Compound  Space group  Case  Theory  Remark  Result
LaGa4  Imma  -  r2SCAN meta-GGA  -  elastic constant (C44) 38.9 GPa; elastic constant (C55) 30.9 GPa; elastic constant (C66) 48.8 GPa
B-tantalum pentoxide  -  Gd substituting for Ta  DD-RSH-CAM  further charges may be stable  zero phonon line (electron capture at charge -1) 3.57 eV; relaxation energy (electron capture at charge -1) 1.79 eV; mean phonon energy (electron capture at charge -1) 51 meV; lower bound on the Huang Rhys factor (electron capture at charge -1) 35.2; classical barrier to nonradiative capture (electron capture at charge -1) 0.44 eV; emission peak if radiative (electron capture at charge -1) 1.77 eV
ZrTi2Sn2Se10  C2/m  sheet, 2 layers  rVV10  -  surface ionization energy 5.72 eV
Co3InSnS2  R-3m  -  r2SCAN meta-GGA  -  mean static permittivity 51.2; mean polar phonon 21 meV; mean phonon 27 meV
Ba4As  No. 221  -  HSE06 hybrid DFT  -  Poisson's ratio (Hill average) 0.248
La2IrCu  No. 11  -  r2SCAN meta-GGA  -  width of the hyperbolic range of photon energy 0.00 eV; chroma C* 1; lightness L* 75; redness a* 0.00; yellowness b* -1; least plasma energy over polarisations 3.36 eV
(0001)-oriented Ta12Ni11B10 surface  No. 187  no spin  r2SCAN meta-GGA  -  surface energy 2.49 J/m²
Li2MnTiO4  I-4m2  -  r²SCAN+U  -  net magnetic moment 0.00 μB per atom